Computed values

crystal  space group  method  result
PbMgSnHgTe$_{4}$  P2/m, no. 10  DFT (r2SCAN)  unit cell volume (8 atoms) 244.7 Å³; volume per atom 30.59 Å³
Ce$_{2}$BiO$_{2}$  I4/mmm, no. 139  DFT (PBEsol)  unit cell volume 201.6 Å³; number of atoms in the cell 10